First-principles data

Within r2SCAN meta-GGA, Hf2ZrC3 (space group I4/mmm, No. 139) is found to have a bulk resistivity × MFP, c direction of 29.15 10⁻¹⁶ Ω m².
Within GGA-PBEsol, ZnAu (space group R-3m, No. 166) (periodic 2/2 multilayer) is found to have a bulk resistivity × MFP, c direction of 12.44 10⁻¹⁶ Ω m².